Simulation summary

compound & symmetry & functional & result \\
\hline
orthorhombic CuCrSnS$_{4}$ & Imma & r2SCAN & elastic constant (C44) 56.0 GPa; elastic constant (C55) 54.1 GPa; elastic constant (C66) 33.4 GPa \\
orthorhombic CrHPO$_{3}$·2H$_{2}$O & P2$_{1}$2$_{1}$2$_{1}$ & r²SCAN+U and HSE06 & elastic constant (C44) 17.0 GPa; elastic constant (C55) 23.3 GPa; elastic constant (C66) 26.7 GPa \\
Y3Ag2Au & P4/mmm & r2SCAN & elastic constant (C11) 118 GPa; elastic constant (C12) 61.7 GPa; elastic constant (C13) 60.3 GPa; elastic constant (C33) 114 GPa; elastic constant (C44) 34.6 GPa; elastic constant (C66) 34.3 GPa \\
monoclinic AuScSnTe$_{3}$ & P2$_{1}$/m & r²SCAN+rVV10 & elastic constant (C46) -4.3 GPa \\
monoclinic Ba$_{3}$Cu$_{2}$Au$_{4}$ & C2/m & r2SCAN & elastic constant (C44) 21.3 GPa; elastic constant (C55) 19.3 GPa; elastic constant (C66) 21.9 GPa; elastic constant (C15) -7.4 GPa; elastic constant (C25) -7.7 GPa; elastic constant (C35) -7.1 GPa \\
hexagonal Zr$_{2}$Fe$_{3}$Si & P6$_{3}$/mmc & r2SCAN & elastic constant (C11) 314 GPa; elastic constant (C12) 81.9 GPa; elastic constant (C13) 59.7 GPa; elastic constant (C33) 284 GPa; elastic constant (C44) 78.0 GPa \\
orthorhombic SrCaGe$_{4}$ & Immm & r2SCAN & elastic constant (C11) 121 GPa; elastic constant (C12) 37.8 GPa; elastic constant (C13) 22.2 GPa; elastic constant (C22) 84.7 GPa; elastic constant (C23) 23.1 GPa; elastic constant (C33) 75.8 GPa \\
hexagonal mercuric oxide & - & r²SCAN+rVV10 & elastic constant (C11) 67.0 GPa; elastic constant (C12) 31.0 GPa; elastic constant (C13) 36.7 GPa; elastic constant (C33) 78.4 GPa; elastic constant (C44) 16.5 GPa; elastic constant (C14) 5.7 GPa \\
monoclinic Ni$_{2}$AlP & P2$_{1}$/c & r2SCAN & elastic constant (C11) 217 GPa; elastic constant (C12) 142 GPa; elastic constant (C13) 134 GPa; elastic constant (C22) 207 GPa; elastic constant (C23) 113 GPa; elastic constant (C33) 267 GPa \\
orthorhombic Cu$_{2}$SiS$_{3}$ & Imm2 & r2SCAN & elastic constant (C44) 54.1 GPa; elastic constant (C55) 51.8 GPa; elastic constant (C66) 24.5 GPa \\
triclinic BaYMgNbO$_{6}$ & P1 & r2SCAN & elastic constant (C44) 65.5 GPa; elastic constant (C55) 74.2 GPa; elastic constant (C66) 80.8 GPa; elastic constant (C14) -9.1 GPa; elastic constant (C15) 5.6 GPa; elastic constant (C16) 10.5 GPa \\
Gd5Y3O12 & I212121 & r2SCAN & elastic constant (C44) 68.8 GPa; elastic constant (C55) 68.7 GPa; elastic constant (C66) 69.2 GPa \\
Cu8SnS8 & P-4m2 & r2SCAN & elastic constant (C11) 127 GPa; elastic constant (C12) 53.3 GPa; elastic constant (C13) 72.7 GPa; elastic constant (C33) 111 GPa; elastic constant (C44) 36.9 GPa; elastic constant (C66) 15.3 GPa \\
tetragonal Mg$_{5}$IrAg & P4/mmm & r2SCAN & elastic constant (C11) 122 GPa; elastic constant (C12) 27.6 GPa; elastic constant (C13) 51.1 GPa; elastic constant (C33) 84.0 GPa; elastic constant (C44) 38.1 GPa; elastic constant (C66) 20.5 GPa \\
orthorhombic NbRuPdPt & Pmmm & r2SCAN & elastic constant (C11) 392 GPa; elastic constant (C12) 211 GPa; elastic constant (C13) 196 GPa; elastic constant (C22) 386 GPa; elastic constant (C23) 188 GPa; elastic constant (C33) 403 GPa \\
orthorhombic MgAgZn & Imma & r2SCAN & elastic constant (C44) 52.8 GPa; elastic constant (C55) 51.3 GPa; elastic constant (C66) 38.6 GPa \\